First-principles data

## Y8NTe3S3 in R-3m
r2SCAN+rVV10 results
first-neighbor distance r(Y–N): 2.48 Å
first-neighbor distance r(Y–S): 2.68 Å
first-neighbor distance r(Y–Te): 3.05 Å

## Zr₈C₃ON₃ in No. 166
r²SCAN results
first-neighbor distance r(Zr–O): 2.30 Å
first-neighbor distance r(Zr–C): 2.31 Å
first-neighbor distance r(Zr–N): 2.33 Å

## Ir₃Rh₅Co₂ in No. 12
r²SCAN results
first-neighbor distance r(Co–Rh): 2.63 Å
first-neighbor distance r(Rh–Ir): 2.63 Å
Ir–Ir nearest-neighbor distance: 2.68 Å

## Ni₂La₃P₂N₃ in No. 139
r²SCAN results
first-neighbor distance r(P–N): 1.71 Å
first-neighbor distance r(Ni–P): 2.24 Å
first-neighbor distance r(La–N): 2.47 Å

## FrCeAgTe3 in P21/m
r2SCAN+rVV10 results
first-neighbor distance r(Ag–Te): 2.83 Å
first-neighbor distance r(Ce–Te): 3.00 Å
first-neighbor distance r(Fr–Te): 3.87 Å

## Ga₄RhCoSc₂ in No. 38
r²SCAN results
first-neighbor distance r(Co–Ga): 2.43 Å
first-neighbor distance r(Rh–Ga): 2.52 Å
first-neighbor distance r(Sc–Co): 2.68 Å
first-neighbor distance r(Sc–Rh): 2.69 Å

## ZnTe₆O₁₃ in No. 148
r²SCAN results
first-neighbor distance r(Te–O): 1.86 Å
first-neighbor distance r(Zn–O): 2.07 Å

## C₁₇H₁₃F₄NO in No. 2
r2SCAN+rVV10 results
first-neighbor distance r(C–H): 1.08 Å
first-neighbor distance r(C–N): 1.28 Å
first-neighbor distance r(C–F): 1.35 Å
first-neighbor distance r(C–O): 1.35 Å
C–C nearest-neighbor distance: 1.38 Å